Calculated properties

Q: What does r²SCAN+rVV10 give for SnTe5 (C2/m)?
A: The shear modulus is 13.3 GPa, the Young's modulus is 34.1 GPa, the Poisson ratio is 0.28, the density is 6.33 g/cm³, the hydrostatic bulk modulus is 23.8 GPa and the universal anisotropy index is 1.4.

Task: estimate the DFT-r2SCAN result for Hf3GeN2 (P6_3/mmc).
Answer: states at Fermi level with spin-orbit coupling 0.28 per eV per atom

Task: estimate the DFT-r2SCAN result for KCu4As2 (R-3m).
Answer: states at the Fermi level 0.28 per eV per atom

Q: What does r²SCAN shifted to the HSE06 gap give for BBO (R3c)?
A: The refractive index at 589 nm (across c) is 1.68 and the refractive index at 589 nm (along c) is 1.58.
In the lab, it shows a refractive index of 1.7 (β, single crystal, at 354.7 nm, in the basal plane, 293 K) and a refractive index of 1.5433 (single crystal, at 1014 nm, along c).

Task: estimate the r²SCAN+rVV10 result for BiPoI (P3m1).
Answer: electron effective mass 0.22 electron masses

Q: What does DFT-r2SCAN give for La3AcZr4O14 (R-3m)?
A: The energy above hull is 0.0 meV/atom, the cohesive energy is 7.33 eV/atom, the density is 6.39 g/cm³ and the formation energy with spin-orbit coupling is -3.793 eV/atom.

Q: What does DFT-r2SCAN give for AgRhSnS4 (Imma) (600 K)?
A: The median free path (heat carriers) is 31 nm, the median speed (heat carriers) is 2.3 km/s and the median lifetime (heat carriers) is 11 ps.

Task: estimate the DFT-HSE06 result for Ba3Sn2S7 (P2_1/c).
Answer: theoretical band gap 3.33 eV